Calculated properties

Within r2SCAN meta-GGA, Mg₄Pd₂In₃ (C2/m) is found to have an average QTAIM atomic volume of Mg of 7.1 Å^3, an average QTAIM atomic volume of Pd of 30.2 Å^3 and an average QTAIM atomic volume of In of 30.8 Å^3.
Within r2SCAN meta-GGA, Dy₃Ni₆Si₂ (Im-3m) is found to have an average QTAIM atomic volume of Dy of 16.6 Å^3, an average QTAIM atomic volume of Ni of 13.4 Å^3 and an average QTAIM atomic volume of Si of 16.4 Å^3.
Within r2SCAN+U, FeSbF4 (C2/m) is found to have an average QTAIM atomic volume of Fe of 11.2 Å^3, an average QTAIM atomic volume of Sb of 21.5 Å^3 and an average QTAIM atomic volume of F of 15.3 Å^3.
Within r2SCAN meta-GGA, KPtGe₂ (Cmcm) is found to have an average QTAIM atomic volume of K of 21.0 Å^3, an average QTAIM atomic volume of Pt of 25.1 Å^3 and an average QTAIM atomic volume of Ge of 23.6 Å^3.
BaSn₂Te₄ (I422) was studied in r2SCAN+rVV10, where its average QTAIM atomic volume of Ba equals 28.9 Å^3, its average QTAIM atomic volume of Sn equals 25.9 Å^3 and its average QTAIM atomic volume of Te equals 44.6 Å^3.
Within r2SCAN+rVV10, C₁₄H₁₃ClN₂PdS (P-1) is found to have an average QTAIM atomic volume of N of 11.6 Å^3, an average QTAIM atomic volume of H of 6.6 Å^3, an average QTAIM atomic volume of Pd of 20.7 Å^3, an average QTAIM atomic volume of C of 10.2 Å^3, an average QTAIM atomic volume of S of 20.2 Å^3 and an average QTAIM atomic volume of Cl of 33.2 Å^3.
Within r2SCAN+rVV10, NaCa₂ScBr₈ (P2/m) is found to have an average QTAIM atomic volume of Na of 9.5 Å^3, an average QTAIM atomic volume of Ca of 13.8 Å^3, an average QTAIM atomic volume of Sc of 10.5 Å^3 and an average QTAIM atomic volume of Br of 39.5 Å^3.
Within r2SCAN meta-GGA, Mg2HfIr3 (Cmmm) is found to have an average QTAIM atomic volume of Mg of 4.9 Å^3, an average QTAIM atomic volume of Hf of 11.6 Å^3 and an average QTAIM atomic volume of Ir of 24.0 Å^3.
Rb₂NaLuCl₆ (Fm-3m) was studied in r2SCAN+rVV10, where its average QTAIM atomic volume of Rb equals 30.2 Å^3, its average QTAIM atomic volume of Na equals 8.2 Å^3, its average QTAIM atomic volume of Lu equals 12.8 Å^3 and its average QTAIM atomic volume of Cl equals 33.8 Å^3.
Na2UNpN4 (P2/m) was studied in r2SCAN meta-GGA, where its average QTAIM atomic volume of Na equals 9.1 Å^3, its average QTAIM atomic volume of U equals 16.4 Å^3, its average QTAIM atomic volume of Np equals 17.4 Å^3 and its average QTAIM atomic volume of N equals 16.9 Å^3.
Within r2SCAN meta-GGA, Ba₂LaIrO₆ (Fm-3m) is found to have an average QTAIM atomic volume of Ba of 24.0 Å^3, an average QTAIM atomic volume of La of 17.1 Å^3, an average QTAIM atomic volume of Ir of 11.0 Å^3 and an average QTAIM atomic volume of O of 13.7 Å^3.
Within r2SCAN+U, MgFeP₄O₁₂ (C2/c) is found to have an average QTAIM atomic volume of Mg of 4.7 Å^3, an average QTAIM atomic volume of Fe of 9.4 Å^3, an average QTAIM atomic volume of P of 2.8 Å^3 and an average QTAIM atomic volume of O of 15.8 Å^3.
Within r2SCAN meta-GGA, SrAu₉Al₂ (I4₁/amd) is found to have an average QTAIM atomic volume of Sr of 18.8 Å^3, an average QTAIM atomic volume of Au of 21.5 Å^3 and an average QTAIM atomic volume of Al of 7.2 Å^3.
ZrVFe₄ (F-43m) was studied in r2SCAN meta-GGA, where its average QTAIM atomic volume of Zr equals 13.8 Å^3, its average QTAIM atomic volume of V equals 12.6 Å^3 and its average QTAIM atomic volume of Fe equals 14.2 Å^3.
Within r2SCAN meta-GGA, RuIrCuSi (F-43m) is found to have an average QTAIM atomic volume of Ru of 14.5 Å^3, an average QTAIM atomic volume of Ir of 17.2 Å^3, an average QTAIM atomic volume of Cu of 9.2 Å^3 and an average QTAIM atomic volume of Si of 9.3 Å^3.
YNi₂Zn (P6₃/mmc) was studied in r2SCAN meta-GGA, where its average QTAIM atomic volume of Y equals 15.6 Å^3, its average QTAIM atomic volume of Ni equals 16.7 Å^3 and its average QTAIM atomic volume of Zn equals 15.7 Å^3.
Within r2SCAN meta-GGA, YNi₂P₂ (I4/mmm) is found to have an average QTAIM atomic volume of Y of 13.8 Å^3, an average QTAIM atomic volume of Ni of 11.5 Å^3 and an average QTAIM atomic volume of P of 16.4 Å^3.
Ba₃In₂SnBi₆ (P-3m1) was studied in r2SCAN+rVV10, where its average QTAIM atomic volume of Ba equals 30.3 Å^3, its average QTAIM atomic volume of In equals 39.2 Å^3, its average QTAIM atomic volume of Sn equals 28.1 Å^3 and its average QTAIM atomic volume of Bi equals 40.2 Å^3.
Within r2SCAN meta-GGA, Au7Ge (Fm-3m) is found to have an average QTAIM atomic volume of Au of 18.0 Å^3 and an average QTAIM atomic volume of Ge of 15.2 Å^3.
Within r2SCAN meta-GGA, YCo2Ga3 (Cmcm) is found to have an average QTAIM atomic volume of Y of 16.0 Å^3, an average QTAIM atomic volume of Co of 14.4 Å^3 and an average QTAIM atomic volume of Ga of 16.3 Å^3.
skutterudite Co₂Ge₃S₃ (R-3) was studied in r2SCAN meta-GGA, where its average QTAIM atomic volume of Co equals 11.2 Å^3, its average QTAIM atomic volume of Ge equals 15.8 Å^3 and its average QTAIM atomic volume of S equals 19.3 Å^3.
Sr₂AgIn₂ (C2/m) was studied in r2SCAN meta-GGA, where its average QTAIM atomic volume of Sr equals 22.6 Å^3, its average QTAIM atomic volume of Ag equals 30.6 Å^3 and its average QTAIM atomic volume of In equals 39.6 Å^3.
Within r2SCAN+U, NiCo₂AsO₆ (R3) is found to have an average QTAIM atomic volume of Ni of 8.8 Å^3, an average QTAIM atomic volume of Co of 8.1 Å^3, an average QTAIM atomic volume of As of 6.0 Å^3 and an average QTAIM atomic volume of O of 10.7 Å^3.
K₂Mg₃SiP₄ (C222) was studied in r2SCAN meta-GGA, where its average QTAIM atomic volume of K equals 23.5 Å^3, its average QTAIM atomic volume of Mg equals 6.3 Å^3, its average QTAIM atomic volume of Si equals 10.9 Å^3 and its average QTAIM atomic volume of P equals 41.4 Å^3.